Calculated properties

Ag$_3$Si$_2$ (No. 166)
functional: MS-PBEl
unit cell volume (hexagonal axes, Z = 3): 241.9 Å³

Cs$_2$MnF$_2$Cl$_4$ (No. 139)
functional: MACE-MPA-0 (machine-learned potential)
unit cell volume (Z = 2): 553.4 Å³

PdSi$_3$ (No. 64)
functional: r²SCAN
unit cell volume: 482.9 Å³
number of atoms in the cell: 32

MgZrF$_6$ (No. 163)
functional: r²SCAN0
unit cell volume (16 atoms): 213.3 Å³

In$_3$BN$_3$P (No. 156)
functional: PBEsol
unit cell volume: 117.3 Å³
number of formula units Z: 1
volume per atom: 14.66 Å³

sphalerite-type CdSe
functional: LAK
unit cell volume: 244.0 Å³
number of formula units Z: 4

TaWN$_2$ (No. 156)
functional: r²SCAN
unit cell volume (4 atoms): 49.84 Å³
volume per atom: 12.46 Å³

monoclinic GdNbO$_4$
functional: PET-OMat-S (machine-learned potential)
unit cell volume: 315.2 Å³
number of atoms in the cell: 24

W$_2$VO$_6$ (No. 136)
functional: HISS
unit cell volume: 191.3 Å³
number of atoms in the cell: 18

rock-salt InAs (Fm-3m)
functional: PET-OMAD-S (machine-learned potential)
unit cell volume: 180.9 Å³
number of atoms in the cell: 8
volume per atom: 22.62 Å³

CsMnCl$_3$ (No. 166)
functional: r²SCAN+rVV10
unit cell volume (hexagonal axes, 45 atoms): 1214 Å³

FeO (C2/c)
functional: HSE06
unit cell volume: 81.52 Å³
number of formula units Z: 4

CoTa$_2$ (No. 225)
functional: SCAN
unit cell volume: 202.2 Å³
number of atoms in the cell: 12

TlGaAlP$_3$ (No. 156)
functional: vdW-DF-cx
unit cell volume: 135.2 Å³
number of formula units Z: 1

Hf$_3$VP$_4$ (No. 156)
functional: SevenNet-l3i5 (machine-learned potential)
unit cell volume: 136.2 Å³
number of atoms in the cell: 8

RbBaBr$_3$ (No. 161)
functional: r²SCAN+rVV10
unit cell volume (hexagonal axes, 30 atoms): 1306 Å³

Sn2PbS3 (P-3m1)
functional: SevenNet-l3i5 (machine-learned potential)
unit cell volume: 153.9 Å³
number of formula units Z: 1
volume per atom: 25.64 Å³

Ti$_2$Ru (No. 63)
functional: PET-OMAD-S (machine-learned potential)
unit cell volume (12 atoms): 177.3 Å³
volume per atom: 14.77 Å³

WV$_3$O$_8$ (No. 12)
functional: PBEsol
unit cell volume: 243.0 Å³
number of atoms in the cell: 24

Ba$_2$TiSnO$_6$ (No. 123)
functional: PBEsol
unit cell volume (10 atoms): 134.0 Å³

Ba$_2$ScN$_4$ (No. 139)
functional: PBEsol
unit cell volume (Z = 2): 241.6 Å³
volume per atom: 17.26 Å³

Na$_3$H$_2$F (No. 164)
functional: r²SCAN
unit cell volume (Z = 1): 78.60 Å³

Gd$_2$Pd$_2$Pt$_5$ (No. 5)
functional: r²SCAN
unit cell volume (18 atoms): 322.7 Å³
volume per atom: 17.93 Å³

CrVO4-type InPO$_4$
functional: r²SCAN+rVV10
unit cell volume: 287.5 Å³
number of atoms in the cell: 24

HfNb$_2$TiC$_4$ (No. 10)
functional: r²SCAN
unit cell volume (8 atoms): 90.29 Å³

Sc3TiN4 (Cmmm)
functional: r²SCAN
unit cell volume: 172.6 Å³
number of atoms in the cell: 16

EuAgSeF (P4/nmm)
functional: r²SCAN
unit cell volume: 157.8 Å³
number of formula units Z: 2
volume per atom: 19.73 Å³

KBi2 (Fd-3m)
functional: SevenNet-l3i5 (machine-learned potential)
unit cell volume (24 atoms): 886.4 Å³

pyrite-type SnO$_2$
functional: AM05
unit cell volume: 134.0 Å³
number of formula units Z: 4

Hf$_3$ZrSi$_4$Se$_2$S$_2$ (No. 107)
functional: PET-OMAD-S (machine-learned potential)
unit cell volume (24 atoms): 408.3 Å³
volume per atom: 17.01 Å³

Sc$_6$RuP$_2$ (No. 189)
functional: r²SCAN+D3(BJ)-ATM
unit cell volume (9 atoms): 170.8 Å³
volume per atom: 18.98 Å³

CaAuSi$_3$ (No. 107)
functional: rev-vdW-DF2
unit cell volume: 186.1 Å³
number of formula units Z: 2